Simulation summary

According to r2SCAN, Ca2LaSbO6 [P21/c] has a strongest Raman line of 693 cm-1, a strongest Raman line percent of area of 25, a strongest Raman line efficiency of 100 ×10⁻⁹ per cm per sr, a total Raman efficiency of 400 ×10⁻⁹ per cm per sr and a mean electronic permittivity of 3.80.
According to r2SCAN, Zr3WN6 [Cmc21] has a strongest Raman line of 931 cm-1, a strongest Raman line percent of area of 19, a strongest Raman line efficiency of 1300 ×10⁻⁹ per cm per sr, a total Raman efficiency of 7200 ×10⁻⁹ per cm per sr and a mean electronic permittivity of 8.71.
At the r2SCAN level, Y2HfO5 [Cmcm] shows a strongest Raman line of 569 cm-1, a strongest Raman line percent of area of 21, a strongest Raman line efficiency of 63 ×10⁻⁹ per cm per sr, a total Raman efficiency of 290 ×10⁻⁹ per cm per sr and a mean electronic permittivity of 3.57.
At the r2SCAN level, Ba2HfZrN4 [P4mm] shows a strongest Raman line of 715 cm-1, a strongest Raman line percent of area of 27, a strongest Raman line efficiency of 620 ×10⁻⁹ per cm per sr, a total Raman efficiency of 2300 ×10⁻⁹ per cm per sr and a mean electronic permittivity of 6.63.
According to r2SCAN, ZnInGaO4 [R3m] has a strongest Raman line of 595 cm-1, a strongest Raman line percent of area of 46, a strongest Raman line efficiency of 40 ×10⁻⁹ per cm per sr, a total Raman efficiency of 86 ×10⁻⁹ per cm per sr and a mean electronic permittivity of 4.08. When ZnInGaO4 (phase not stated) is measured, the electronic permittivity is 3.6.
According to r2SCAN, keatite (SiO2) [P43212] has a strongest Raman line of 112 cm-1, a strongest Raman line percent of area of 27, a strongest Raman line efficiency of 16 ×10⁻⁹ per cm per sr, a total Raman efficiency of 60 ×10⁻⁹ per cm per sr and a mean electronic permittivity of 2.27. Measurements on SiO2 (amorphous) find an electronic permittivity of 2.1.
At the r2SCAN level, ZnBeS2 [Cm] shows a strongest Raman line of 140 cm-1, a strongest Raman line percent of area of 18, a strongest Raman line efficiency of 47 ×10⁻⁹ per cm per sr, a total Raman efficiency of 260 ×10⁻⁹ per cm per sr and a mean electronic permittivity of 5.22.
According to r²SCAN+rVV10 and r²SCAN, TiP2Se6 [R3] has a strongest Raman line of 171 cm-1, a strongest Raman line percent of area of 27, a strongest Raman line efficiency of 5500 ×10⁻⁹ per cm per sr, a total Raman efficiency of 20000 ×10⁻⁹ per cm per sr and a mean electronic permittivity of 8.97.